Computed values

crystal	space group	system	functional	remark	result
MgNiZn2	I4/mmm	-	r2SCAN meta-GGA	-	interband imaginary permittivity ε″ at 0.5 eV 5.5; interband imaginary permittivity ε″ at 0.75 eV 12; interband imaginary permittivity ε″ at 1 eV 16; interband imaginary permittivity ε″ at 1.25 eV 39; interband imaginary permittivity ε″ at 1.5 eV 27; interband imaginary permittivity ε″ at 2 eV 27
ordered Cs0.75Li0.25Br	Pnma	-	r²SCAN+rVV10	-	cesium 5p occupation number per atom 6.0; centre of gravity of the occupied Cs 5p states with respect to the top of the valence band -6.65 eV; bromine 4p occupation number per atom 5.8; centre of gravity of the occupied Br 4p states with respect to the top of the valence band -0.70 eV
CuB(S0.1095Se0.8905)2	I-42d	configurationally random alloy	r2SCAN meta-GGA	-	heat of formation -0.2 eV per atom
PtPbSeTe	Amm2	-	TM	-	calculated E_g 0.0 eV
InAsO3	R3m	-	HSE06 hybrid DFT	-	calculated E_g 4.3 eV
CaAg2GeS4	I-42m	-	r²SCAN shifted to the HSE06 gap	-	refractive index in the long-wavelength limit 2.48; ε_∞ 6.14; refractive index at 589 nm 2.66; Δn(λ → ∞) 0.206; 589 nm birefringence 0.283; photon energy at which the direct absorption coefficient reaches 1 μm⁻¹ 2.60 eV
Gd2Hf2O7	C2/m	at T = 300 K	r2SCAN meta-GGA	-	cubic anharmonic force as a percentage of the harmonic force at classical thermal displacements 15; percent of heat-carrying phonon scattering due to four-phonon processes 10; percentage contribution of tunneling to thermal conductivity 5
Cs3Ta2BiO9	P-3m1	-	DFT (PBEsol)	-	volume 14 Å³/atom
trirutile-type NiTa2O6	-	-	LAK	-	net spin moment 0.2 Bohr magnetons per atom
La4AuAsSe2	P2/m	-	r²SCAN+rVV10	-	real relative permittivity (n² − k²) at 633 nm 1.3; imaginary permittivity ε″ at 633 nm 3.6
Hf2Rh5Ir	Pbam	-	r2SCAN meta-GGA	-	lightness (L*) 77; color coordinate a* 17; CIELAB b* 2; CIE 1976 a,b chroma 17
Sr2ZnBiP	Cmc21	-	r²SCAN+rVV10	-	N(E_F) with SOC 0.007 per eV per atom
CeHSe(112) surface	I41md	-	r2SCAN meta-GGA	-	E_surf 0.8 J/m2
Fm-3m Ir(111) on Pm-3m HfIr3(111)	-	-	r²SCAN+rVV10	-	work per unit area to separate the interface into two free surfaces 6.07 J/m2; smallest cross-interface atomic separation 2.67 Å; work function difference (Ir minus HfIr3) 0.658 eV
HfCoRhCu	Pmmm	-	r²SCAN + spin-orbit coupling	-	spin magnetization 0.18 T
La2ScPt2	P4/mbm	-	r2SCAN meta-GGA	-	net spin magnetic moment including spin–orbit interaction 0.00 μB per formula unit
SrZrTeO6	P-31c	-	r²SCAN shifted to the HSE06 gap	-	photon energy at which the direct absorption coefficient reaches 1 μm⁻¹ 5.33 eV; calculated absorption threshold measured from the band-gap energy 0.52 eV; photon energy at which the direct absorption coefficient reaches 10 μm⁻¹ 5.77 eV; direct absorption coefficient at 589 nm 0.00 per μm; ideal PCE at 0.5 μm absorber thickness (direct transitions only) 0.0 %
ZrCuZn	Immm	-	r2SCAN meta-GGA	-	free-carrier plasma energy without interband screening 4.79 eV; lowest bare plasma energy over all polarisations 2.99 eV; lowest bulk plasmon energy 14.80 eV; −ε′/ε″ (633 nm) 0.28; total solar absorptance of an opaque surface 38 %; daylight transmission at 10 nm thickness 19 %
ZnBeGe2N4	I-4	free holes	HSE06 + spin-orbit coupling	-	S at carrier concentration 1e+18 cm⁻³ and T = 300 K 592 uV/K; S at carrier concentration 1e+19 cm⁻³ and T = 300 K 395 uV/K; S at carrier concentration 1e+20 cm⁻³ and T = 300 K 207 uV/K; S at carrier concentration 1e+21 cm⁻³ and T = 300 K 86 uV/K
LuCuO2	R-3m	-	DD-r²SCANH with spin-orbit coupling	-	DD-r2SCANH minimum direct gap minus fundamental gap 0.13 eV
Sc2O2Se	P63/mmc	-	r2SCAN meta-GGA	-	mean Sc on-site force constant 202 N/m; mean O on-site force constant 179 N/m; mean Se on-site force constant 135 N/m
C16 Zr2Fe	-	-	r2SCAN meta-GGA	-	maximum local magnetic moment 2.26 μB; net magnetization 0.32 T; absolute spin polarisation at the Fermi level 29 %; energetic preference for ferromagnetism over the lowest-lying alternative ordering 16 meV per magnetic atom
Hf2Fe3Ge	R-3m	-	r2SCAN meta-GGA	-	magnetic moment at the Hf site -0.50 μB; magnetic moment at the Fe site 2.17 μB; magnetic moment at the Ge site -0.04 μB
Sc6Al2O	Fm-3m	-	r2SCAN meta-GGA	the magnetic order is undecided	net spin moment 0.0 Bohr magnetons per atom